First-principles data

| formula | space group | theory | result |
|---|---|---|---|
| tetragonal PbY5Te4 | I4/m | r2SCAN+rVV10 | main component Vzz of the EFG tensor at Pb 7.11 ×10²¹ V/m²; ηQ(Pb) 0.00; main component Vzz of the EFG tensor at Te 1.67 ×10²¹ V/m²; ηQ(Te) 0.06 |
| YHf2Ga4 | I4/mmm | DFT (r2SCAN) | main component Vzz of the EFG tensor at Ga -6.77 ×10²¹ V/m²; ηQ(Ga) 0.45; magnitude of the Ga quadrupole coupling constant 28.0 MHz; highest-frequency Ga NQR line 14.5 MHz |
| orthorhombic Cs3Pb2I3Br4 | Immm | r2SCAN+rVV10 | main component Vzz of the EFG tensor at Pb 4.93 ×10²¹ V/m²; ηQ(Pb) 0.76 |
| Ti7NbN8 | Fm-3m | DFT (r2SCAN) | main component Vzz of the EFG tensor at Nb 0.00 ×10²¹ V/m² |
| orthorhombic C5H9N2O8Tm | C222_1 | r2SCAN+rVV10 | main component Vzz of the EFG tensor at N -4.97 ×10²¹ V/m²; ηQ(N) 0.49; magnitude of the N quadrupole coupling constant 2.46 MHz; highest-frequency N NQR line 2.15 MHz |
| rhombohedral Rb4BeAs2 | R-3m | r2SCAN+rVV10 | main component Vzz of the EFG tensor at Be -1.15 ×10²¹ V/m²; ηQ(Be) 0.00; magnitude of the Be quadrupole coupling constant 1.48 MHz; highest-frequency Be NQR line 0.738 MHz; main component Vzz of the EFG tensor at As -4.01 ×10²¹ V/m²; ηQ(As) 0.00 |
| monoclinic PdAu2Sn2Sb2 | C2/m | DFT (r2SCAN) | main component Vzz of the EFG tensor at Pd -3.13 ×10²¹ V/m²; magnitude of the Pd quadrupole coupling constant 50.0 MHz; highest-frequency Pd NQR line 14.9 MHz; main component Vzz of the EFG tensor at Sn 15.7 ×10²¹ V/m²; ηQ(Sn) 0.12 |
| Cs2CeBr2Cl4 | I4/mmm | r2SCAN+rVV10 | main component Vzz of the EFG tensor at Cs 0.88 ×10²¹ V/m²; ηQ(Cs) 0.00; magnitude of the Cs quadrupole coupling constant 0.073 MHz; highest-frequency Cs NQR line 0.016 MHz; main component Vzz of the EFG tensor at Ce 4.43 ×10²¹ V/m²; ηQ(Ce) 0.00 |